1. Y3AsO7 (Cmcm): DFT (r2SCAN) elastic constant C11 287 GPa, elastic constant C12 109 GPa, elastic constant C13 111 GPa, elastic constant C22 319 GPa, elastic constant C23 128 GPa, elastic constant C33 313 GPa
2. ZrMn₅Al (Pnma, No. 62): DFT (r2SCAN) formation energy -0.10 eV/atom
3. V₃GeO₈ (Immm, No. 71): hybrid DFT (HSE06) largest local magnetic moment (spin contribution) 1.043 Bohr magnetons
4. Sr3Si2P4 (C2/c): r2SCAN with spin–orbit coupling (remark: The undoped crystal's own electrons and holes change the coefficient by 10 μV/K or more up to 10¹⁸ per cm³ at 900 K, and the second set's often at heavier doping and lower temperature too. Those values hang on the gap, and on giving electrons and holes the same relaxation time. r2SCAN usually makes a gap too narrow. HSE06 gives these bands a gap of 1.56 eV) intrinsic Seebeck coefficient along the direction of highest electrical conductivity at 600 K -926 μV/K, intrinsic Seebeck coefficient along the direction of highest electrical conductivity at 900 K -658 μV/K, Seebeck coeff. (intrinsic, 2nd most conductive direction, 600 K) -444 μV/K, Seebeck coeff. (intrinsic, 2nd most conductive direction, 900 K) -369 μV/K, intrinsic S at T = 900 K along the principal axis with the smallest σ -206 μV/K
5. BaLaZrN₃ (P2₁/m, No. 11): DFT (r2SCAN) convex hull distance ΔE_hull 54 meV/atom, cohesive energy per atom 5.82 eV/atom, calculated density 6.41 g/cm3
6. ScTiSe₃ (C2/m, No. 12): DFT (r2SCAN) mean Bader basin volume V_Bader of Sc 10.6 Å3, mean Bader basin volume V_Bader of Ti 10.5 Å3, mean Bader basin volume V_Bader of Se 30.8 Å3
7. bilayer with phosphorene on top of platinum diselenide: r2SCAN+rVV10 interlayer binding energy 18.42 meV Å⁻², vertical distance between the layers 3.382 Å, interfacial dipole shift -0.038 eV
8. Ni₃Ga₂ (R-3m, No. 166): DFT (r2SCAN) closest Ni–Ga contact distance 2.41 Å
9. YZr₂N₃ (C2/m, No. 12): RPBE DFT-RPBE adsorption energy E_ads of C 2.75 eV
10. bcc cesium(111) deposited on hexagonal molybdenum disulfide (0001): r2SCAN+rVV10 with HSE06 band edges (remark: this method failed a lab check: a barrier's change between two metals on one substrate) Schottky barrier height for electrons 0.36 eV, Schottky barrier height for holes 1.08 eV
11. La₃Ru₂Sn₂ (Immm, No. 71): DFT (r2SCAN) lanthanum 5d occupation number per atom 2.0, occupied La 5d band center relative to the Fermi level -1.90 eV, lanthanum 4f occupation number per atom 0.2, occupied La 4f band center relative to the Fermi level -1.35 eV, ruthenium 4d occupation number per atom 7.3, occupied Ru 4d band center relative to the Fermi level -2.26 eV
12. MgTaMn₄ (F-43m, No. 216): DFT (r2SCAN) maximum sphere-projected spin moment 2.63 Bohr magnetons, stabilization energy of the best altermagnetic state over the best competing magnetic state -41 meV per magnetic atom
13. C12H19Cl3N2O (P1): r2SCAN with spin–orbit coupling SOC-corrected r2SCAN band gap 3.83 eV
14. Ni(NO₃)₂·2H₂O (P2₁/c, No. 14): r2SCAN+U+rVV10 m_h* (∥ layers) 2.5 mₑ, valence band DOS mass 1.9 mₑ, N_v at room temperature 6.6e+19 per cm³, VB1–VB2 splitting in the spin channel of the VBM 0.19 eV, absolute VBM↑–VBM↓ separation 0.60 eV
15. ZnSnBi₂ (I-42d, No. 122): HISS lowest zone-centre optic mode frequency (negative when imaginary) 35.51 cm⁻¹
16. Ba₃ZnSi₂ (P2₁/c, No. 14): r2SCAN shifted to the HSE06 gap refractive index n (λ → ∞) 3.48, high-frequency dielectric constant 12.1, index of refraction n for 589 nm light 3.54, Δn (long-wavelength limit) 0.453, refractive-index anisotropy at 589 nm 0.060, direct absorption onset at α = 1 μm⁻¹ 0.95 eV
17. Ti₃VIn₂ (P-3m1, No. 164): DFT (r2SCAN) average partial charge on titanium by Bader partitioning 0.91 e, average partial charge on vanadium by Bader partitioning -0.04 e, average partial charge on indium by Bader partitioning -1.35 e
18. AuIn₃Ga₃Ge₂ (P-62m, No. 189): DFT (r2SCAN) total DOS at the Fermi energy calculated with SOC 0.34 per eV per atom
19. KSCN (Pbcm): DFT (r2SCAN) main component V_zz of the EFG tensor at K -0.55 ×10²¹ V/m², η of the EFG at K 0.37, magnitude of the K quadrupole coupling constant 0.797 MHz, max. NQR freq. (K) 0.408 MHz, main component V_zz of the EFG tensor at C -3.63 ×10²¹ V/m², η of the EFG at C 0.00
20. NdPd₂Pb₂ (I4/mmm, No. 139): hybrid DFT (HSE06) (remark: not the ground state; doubtful: the cell isn't fully relaxed) DOS within ~0.2 eV of E_F 0.967 states/eV per atom, spin polarization ratio near the Fermi energy 49.44 %, largest local magnetic moment (spin contribution) 3.767 Bohr magnetons
21. Cu₂CoSe₄ (Imma, No. 74): DFT (r2SCAN) magnetization M 0.00 μB/atom
22. Ca₂Pt₂In₃Sn (Cm, No. 8): DFT (r2SCAN) platinum 5d occupation number per atom 9.1, occupied Pt 5d band center relative to the Fermi level -3.43 eV, indium 5s occupation number per atom 1.2, occupied In 5s band center relative to the Fermi level -5.82 eV, indium 5p occupation number per atom 2.4, occupied In 5p band center relative to the Fermi level -2.98 eV
23. Ta2N (P-3m1), (01-13) surface: DFT (r2SCAN) γ_surf 2.73 J/m^2
24. RbKPuF₆ (P-31c, No. 163): DFT (r2SCAN) closest Pu–F contact distance 2.16 Å, closest K–F contact distance 2.66 Å, closest Rb–F contact distance 2.83 Å